{"formula": "MoO2", "sg": "Pnma, No. 62", "xc": "HSE06 hybrid DFT", "lattice thermal conductivity in its best direction at 300 K by the Boltzmann equation in HSE06 [W/(m K)]": 27.35}
{"formula": "SnGe2O6", "sg": "P42/mnm, No. 136", "case": "temperature: 300", "xc": "HSE06 hybrid DFT", "lattice thermal conductivity in its best direction at 300 K by the Boltzmann equation in HSE06 [W/(m K)]": 28.59, "mean lattice thermal conductivity with one isotope of each element at 300 K by the Boltzmann equation in HSE06 [W/(m K)]": 25.80, "share of the heat-carrying phonons' scattering that is by four-phonon collisions at 300 K by the Boltzmann equation in HSE06 [%]": 2.3, "free path beyond which half of the heat is carried at 300 K by the Boltzmann equation in HSE06 [nm]": 66.6, "lattice thermal conductivity along a at 300 K by the Boltzmann equation in HSE06 [W/(m K)]": 22.75, "lattice thermal conductivity along b at 300 K by the Boltzmann equation in HSE06 [W/(m K)]": 22.75}
{"formula": "trigonal LiNbO3", "xc": "HSE06 hybrid DFT", "lattice thermal conductivity in its best direction at 300 K by the Boltzmann equation in HSE06 [W/(m K)]": 4.95}